First-principles data

Calculations on a BNbO$_4$/GaN gate stack with r²SCAN with hybrid band edges (remark: a learned potential made the glass) yield a valence-band offset ΔE$_v$ (barrier for holes from GaN into BNbO$_4$) of 1.703 eV. Calculations on Sr3Pt2P3 in Cmcm with DFT (r2SCAN) yield an average QTAIM charge of Sr of 1.42 e, an average QTAIM charge of Pt of -0.92 e and an average QTAIM charge of P of -0.80 e. Calculations on tetragonal Zr$_2$Ru$_5$GaSi$_2$ in P4/mbm with DFT (r2SCAN) yield a maximum ρλ over the transport axes of 55.1 ×10⁻¹⁶ Ω m². Calculations on rhombohedral La$_8$P$_3$OSe$_4$ in R-3m with r²SCAN+rVV10 yield a maximum ρλ over the transport axes of 33.8 ×10⁻¹⁶ Ω m². Calculations on orthorhombic SrCeCuSeS$_2$ in Cmcm with DFT (r2SCAN) yield a magnetic moment per atom of 0.00 μB/atom. Calculations on rhombohedral Rb$_2$CoNp$_3$O$_{12}$ in R-3m with DFT (r2SCAN) yield a net spin moment with SOC of 1.89 μB per formula unit. Calculations on Ru4Pt in P63/mmc with optB88-vdW yield an electronic density of states near the Fermi level (within about 0.4 eV) of 0.948 states/eV per atom. With DFT (r2SCAN), we obtain for tetragonal YAg$_2$In in I4/mmm an electronic density of states near the Fermi level (within about 0.4 eV) of 0.336 states/eV per atom.